First-principles data

With HSE06 hybrid DFT, we obtain for Na2CuHgCl6 [P1] a calculated minimum direct band gap of 2.74 eV and a calculated band gap in the presence of spin-orbit coupling of 2.69 eV.

With r²SCAN+U, we obtain for BaNdCuO2(BO3) [P4bm] a highest spin magnetic moment μ_spin in any atom-centred sphere with 4f moments left out of 0.60 Bohr magnetons, an avg. spin splitting (VBM − 1 eV to VBM) of 0.015 eV, a mean spin splitting ⟨ΔE_s⟩ of the empty bands (lowest 1 eV) of 0.009 eV and an energy by which the best altermagnetic configuration is favored over the best non-altermagnetic one of 0.0 meV per magnetic atom.

Calculations on Cd3HgSn4S4 [Cm] with r2SCAN meta-GGA (remark: doubtful: it includes the strain energy of another functional's geometry) yield a mixing energy relative to HgSnS and CdSnS in the P21/m structure of -8.027 meV per atom.

With r²SCAN shifted to the HSE06 gap, we obtain for AgBiO2 [C2/m] a n(0) of 2.31, an ε_∞ of 5.36, an optical constant n at 589 nm of 2.45, a birefringence in the long-wavelength limit of 0.176, a birefringence at 589 nm of 0.224 and a direct absorption onset at α = 1 μm⁻¹ of 3.26 eV.

With AM05, we obtain for Ga5N3P2 [R3m] (remark: doubtful: it includes the strain energy of another functional's geometry) an E_form of -0.33 eV atom⁻¹.

With r2SCAN meta-GGA, we obtain for Gd2Ir2O7 [Fd-3m] a Fermi-level DOS projected onto Gd 5d orbitals (per eV per Gd atom) of 0.030, a Fermi-level DOS projected onto Gd 4f orbitals (per eV per Gd atom) of 0.007, a Fermi-level DOS projected onto Ir 5d orbitals (per eV per Ir atom) of 0.93 and a Fermi-level DOS projected onto O 2p orbitals (per eV per O atom) of 0.12.

With r2SCAN meta-GGA, we obtain for a Eu2Os3B5(20-1) slab [C2] (terminated by half a layer of B over Eu) a magnetic moment within the atomic spheres of the uppermost Eu atoms of 6.77 Bohr magnetons.

With r²SCAN+rVV10, we obtain for PtBi2Se [R-3m] a ρλ along the worst axis of 10.9 ×10⁻¹⁶ Ω m².